DFT results

According to r2SCAN+rVV10, V5Te8 (space group C2/m) has a plasma frequency of 1.17 eV, a rms Fermi velocity of 1.84 ×10⁵ m/s, a resistivity times mean free path of 92.0 ×10⁻¹⁶ Ω m², a lowest plasma frequency of 1.10 eV, a highest plasma frequency of 1.21 eV and a resistivity times mean free path along best axis of 73.2 ×10⁻¹⁶ Ω m².

At the r2SCAN level, Ca2Y2Rh3 (space group R-3m) shows a plasma frequency of 3.18 eV, a rms Fermi velocity of 4.50 ×10⁵ m/s, a resistivity times mean free path of 23.0 ×10⁻¹⁶ Ω m², a lowest plasma frequency of 2.82 eV, a highest plasma frequency of 3.34 eV and a resistivity times mean free path along best axis of 21.1 ×10⁻¹⁶ Ω m².

At the r2SCAN level, TiRh3Ga2 (space group P4/mmm) shows a plasma frequency of 4.48 eV, a rms Fermi velocity of 4.91 ×10⁵ m/s, a resistivity times mean free path of 13.7 ×10⁻¹⁶ Ω m², a lowest plasma frequency of 4.06 eV, a highest plasma frequency of 5.21 eV and a resistivity times mean free path along best axis of 10.6 ×10⁻¹⁶ Ω m².

According to r2SCAN+rVV10, HfZr2Bi3 (space group Cmcm) has a plasma frequency of 2.30 eV, a rms Fermi velocity of 3.07 ×10⁵ m/s, a resistivity times mean free path of 30.4 ×10⁻¹⁶ Ω m², a lowest plasma frequency of 2.00 eV, a highest plasma frequency of 2.62 eV and a resistivity times mean free path along best axis of 23.9 ×10⁻¹⁶ Ω m².

According to r2SCAN, SrCa2LaIn4 (space group R-3m) has a plasma frequency of 4.32 eV, a rms Fermi velocity of 6.19 ×10⁵ m/s, a resistivity times mean free path of 17.3 ×10⁻¹⁶ Ω m², a lowest plasma frequency of 4.25 eV, a highest plasma frequency of 4.47 eV and a resistivity times mean free path along best axis of 16.8 ×10⁻¹⁶ Ω m².

At the r2SCAN level, VCu2 (space group I4/mmm) shows a plasma frequency of 5.02 eV, a rms Fermi velocity of 4.36 ×10⁵ m/s, a resistivity times mean free path of 8.94 ×10⁻¹⁶ Ω m², a lowest plasma frequency of 4.69 eV, a highest plasma frequency of 5.18 eV and a resistivity times mean free path along best axis of 8.53 ×10⁻¹⁶ Ω m².

According to r2SCAN, LaMgPd2Al (space group P4/nmm) has a plasma frequency of 4.35 eV, a rms Fermi velocity of 5.10 ×10⁵ m/s, a resistivity times mean free path of 14.1 ×10⁻¹⁶ Ω m², a lowest plasma frequency of 4.03 eV, a highest plasma frequency of 4.50 eV and a resistivity times mean free path along best axis of 12.4 ×10⁻¹⁶ Ω m².

At the r2SCAN level, Co2NiSi (space group I-4m2) shows a plasma frequency of 5.48 eV, a rms Fermi velocity of 4.01 ×10⁵ m/s, a resistivity times mean free path of 8.46 ×10⁻¹⁶ Ω m², a lowest plasma frequency of 5.18 eV, a highest plasma frequency of 6.02 eV and a resistivity times mean free path along best axis of 7.99 ×10⁻¹⁶ Ω m².